## ottemannite Sn2S3 (Pnma), carriers: electrons
HSE06 hybrid DFT results
HSE06 conduction-band effective mass in the light-mass direction: 0.44 mₑ
HSE06 electron effective mass along the heaviest direction: 1.97 mₑ
HSE06 electron DOS mass: 2.38 mₑ
assured electron DOS mass mde calculated with the HSE06 hybrid functional: 1.60 mₑ
HSE06 conduction-band complexity factor: 7.5
assured electron complexity factor (HSE06): 3.8

## PtSi3P2 (P1, no. 1), carriers: electrons
HSE06 hybrid DFT results
HSE06 conduction-band effective mass in the light-mass direction: 0.14 mₑ
HSE06 electron effective mass along the heaviest direction: 1.62 mₑ
assured electron DOS mass mde calculated with the HSE06 hybrid functional: 0.37 mₑ
HSE06 conduction-band complexity factor: 1.7
assured electron complexity factor (HSE06): 1.7
minimum vertical separation between the two lowest conduction bands near the CBM (HSE06): 0.72 eV

## BiCa8Li2Na2Sb3O4 (Pmmm, no. 47), carriers: both
HSE06 hybrid DFT results
HSE06 conduction-band effective mass in the light-mass direction: 0.10 mₑ
HSE06 electron effective mass along the heaviest direction: 0.38 mₑ
assured electron DOS mass mde calculated with the HSE06 hybrid functional: 0.22 mₑ
HSE06 conduction-band complexity factor: 1.2
assured electron complexity factor (HSE06): 1.2
minimum vertical separation between the two lowest conduction bands near the CBM (HSE06): 1.31 eV